Computed values

ScNbMn4 (R3m, #160); r2SCAN; stiffness matrix element C11 189 GPa; stiffness matrix element C12 5.3 GPa; stiffness matrix element C13 14.9 GPa; stiffness matrix element C33 160 GPa; stiffness matrix element C44 66.6 GPa; stiffness matrix element C14 5.0 GPa
LaYRu2Zn (Imm2); r2SCAN; mean imaginary part of the interband dielectric function from 800 to 2500 nm 36
Zr2S5 (Cmcm, #63); r²SCAN+rVV10; mean atomic volume 24.0 Å3/atom
ScNi3 (P6_3/mmc, #194); r2SCAN; electric field gradient Vzz at Sc -0.17 ×10²¹ V/m²; η of the EFG at Sc 0.00; magnitude of the Sc quadrupole coupling constant 0.921 MHz; highest nuclear quadrupole resonance frequency of scandium 0.197 MHz; electric field gradient Vzz at Ni 1.33 ×10²¹ V/m²; η of the EFG at Ni 0.93
K2CrS3 (C2/c, #15); r²SCAN+rVV10 shifted to the HSE06 gap; calculated excess of the optical onset over the energy gap 0.07 eV; absorption threshold for vertical transitions at α = 10 μm⁻¹ 2.11 eV; direct optical absorption coefficient α at λ = 589 nm 9.9 per μm; ideal PCE at 0.5 μm absorber thickness (direct transitions only) 30.8 %
CH7Ga3O (P-1, #2), -1.2% biaxial strain in the (010) plane; rVV10; mean atomic volume 14.4 Å3/atom
Sr2Pt4Zn5 (Fmmm, #69); r2SCAN; free-carrier plasma energy without interband screening 3.80 eV; minimum unscreened plasma energy over polarizations 2.09 eV; lowest volume plasmon energy Ep 10.13 eV; negative of the ratio of the real to the imaginary part of the permittivity at 633 nm 0.47; αs (opaque sample) 39 %; daylight transmittance of a 10 nm film 32 %
AgScP2Se6 (P-31c), electrons; r²SCAN+SOC; maximum power factor per unit relaxation time (PF/τ) at 300 K 14 ×10¹⁰ W/(m K² s); maximum power factor per unit relaxation time (PF/τ) at 600 K 20 ×10¹⁰ W/(m K² s); maximum power factor per unit relaxation time (PF/τ) at 900 K 20 ×10¹⁰ W/(m K² s)